Computed values

r²SCAN+rVV10 run on orthorhombic Ga2Te3 (gallium telluride) (No. 44), at 600 K finished: 50% thermal conductivity accumulation frequency = 38 1/cm, 90% thermal conductivity accumulation frequency = 74 1/cm
r²SCAN+rVV10 run on monoclinic P1 Sc1 Se4 (No. 12), at 600 K finished: 50% thermal conductivity accumulation frequency = 35 1/cm, 90% thermal conductivity accumulation frequency = 130 1/cm
r²SCAN+U run on monoclinic Ni1 O6 Sr2 Te1 (No. 14), at 300 K finished: 50% thermal conductivity accumulation frequency = 65 1/cm, 90% thermal conductivity accumulation frequency = 235 1/cm
r2SCAN meta-GGA run on monoclinic B4 Ba1 O12 Sb2 (No. 15), at 600 K finished: 50% thermal conductivity accumulation frequency = 57 1/cm, 90% thermal conductivity accumulation frequency = 281 1/cm
r2SCAN meta-GGA run on orthorhombic Ba3SrSi2 (barium strontium silicide) (No. 26), at 300 K finished: 50% thermal conductivity accumulation frequency = 27 1/cm, 90% thermal conductivity accumulation frequency = 80 1/cm
r²SCAN+rVV10 run on monoclinic Pt1 S1 Se1 (No. 12), at 300 K finished: 50% thermal conductivity accumulation frequency = 62 1/cm, 90% thermal conductivity accumulation frequency = 118 1/cm
r2SCAN meta-GGA run on orthorhombic Ge1 K1 N1 O1 (No. 29), at 300 K finished: 50% thermal conductivity accumulation frequency = 60 1/cm, 90% thermal conductivity accumulation frequency = 301 1/cm
r2SCAN meta-GGA run on orthorhombic AgTaS3 (silver tantalum sulfide) (No. 63), at 300 K finished: 50% thermal conductivity accumulation frequency = 94 1/cm, 90% thermal conductivity accumulation frequency = 237 1/cm
r2SCAN meta-GGA run on hexagonal Ti2AlN (titanium aluminum nitride) (No. 194), at 300 K finished: 50% thermal conductivity accumulation frequency = 174 1/cm, 90% thermal conductivity accumulation frequency = 268 1/cm
r2SCAN meta-GGA run on chalcopyrite AgGaSe2, at 300 K finished: 50% thermal conductivity accumulation frequency = 32 1/cm, 90% thermal conductivity accumulation frequency = 98 1/cm
r2SCAN meta-GGA run on orthorhombic SrBi3CuS6 (strontium bismuth copper sulfide) (No. 26), at 300 K finished: 50% thermal conductivity accumulation frequency = 26 1/cm, 90% thermal conductivity accumulation frequency = 79 1/cm
r²SCAN+U run on trigonal As2 Ni1 O6 (No. 162), at 300 K finished: 50% thermal conductivity accumulation frequency = 104 1/cm, 90% thermal conductivity accumulation frequency = 269 1/cm